DFT results

## Fr2As2P (Fmmm)
r2SCAN+rVV10 results
conventional cell volume: 1582 Å³
number of formula units Z: 8

## ordered Sr0.5Ca1.5RuGa (Cm)
PET-OMAD-S (machine-learned potential) results
volume of the conventional unit cell (32 atoms): 925.5 Å³

## Au3Cu (Pm-3m)
EAM (force field) results
conventional cell volume (Z = 1): 61.21 Å³

## SrPbSb2O4Cl2 (Amm2)
DFT-LDA results
volume of the conventional unit cell: 358.7 Å³
number of formula units Z: 2

## Sr2CoO4 (P21)
r2SCAN+U results
unit cell volume: 230.7 Å³
number of atoms in the cell: 14
volume per atom: 16.48 Å³

## Ag2CuAl (P3m1)
PET-OMat-S (machine-learned potential) results
unit-cell volume: 63.24 Å³
number of atoms in the cell: 4
volume per atom: 15.81 Å³

## MgZn2SSe2 (P3m1)
DFT (PBEsol) results
cell volume V: 108.5 Å³
number of atoms in the cell: 6

## Fr2ThI6 (P-3m1)
GAM results
unit cell volume (9 atoms): 479.6 Å³
volume per atom: 53.29 Å³

## HgPb4SSe4 (I4/m)
DFT (PBEsol) results
volume of the unit cell: 537.3 Å³
number of formula units Z: 2

## CsC6 (R-3m)
DFT (r2SCAN) results
unit cell volume (hexagonal axes, Z = 12): 1462 Å³

## ordered SiSe0.5S1.5 (C2)
PBEsol+D3(BJ) results
cell volume (12 atoms): 253.9 Å³

## Ni5Zn3Ga2 (R-3m)
DFT (r2SCAN) results
unit cell volume (hexagonal axes, Z = 3): 351.0 Å³

## MgSiAs2 (magnesium silicon arsenide) (P3m1)
r2SCAN+D3(BJ) results
unit cell volume: 94.64 Å³
number of formula units Z: 1

## MgGe2Sb2Se2 (R-3m)
r2SCAN+rVV10 results
unit-cell volume (hexagonal axes, 21 atoms): 575.0 Å³

## AgFeP (P-62m)
DFT (PBE) results
unit-cell volume: 134.9 Å³
number of formula units Z: 3

## ordered Cs0.5K0.5H2N (Pm)
PET-OMAD-S (machine-learned potential) results
cell volume (8 atoms): 127.1 Å³

## Li2TiO3 (lithium metatitanate) (C2/c)
MACE-MPA-0 (machine-learned potential) results
conventional cell volume (Z = 4): 215.3 Å³

## BeCdO2 (Pmn21)
DFT (r2SCAN) results
unit cell volume: 81.78 Å³
number of formula units Z: 2
volume per atom: 10.22 Å³

## IrZnCuGa (F-43m)
DFT (r2SCAN) results
unit-cell volume: 214.6 Å³
number of atoms in the cell: 16

## Ni3CuIn2 (P-6m2)
DFT (PBEsol) results
unit cell volume: 82.35 Å³
number of atoms in the cell: 6
volume per atom: 13.72 Å³

## ThTl3 (Pm-3m)
DFT (r2SCAN) results
unit cell volume: 111.0 Å³
number of atoms in the cell: 4

## Na2TaSbO6 (P21/c)
DFT (PBE) results
unit-cell volume: 239.1 Å³
number of atoms in the cell: 20

## Mg4Mn5Te3O18 (C2/c)
r2SCAN+U results
unit cell volume: 1428 Å³
number of formula units Z: 4

## CaSn2O5 (C2/c)
DFT (PBEsol) results
volume of the unit cell: 447.6 Å³
number of formula units Z: 4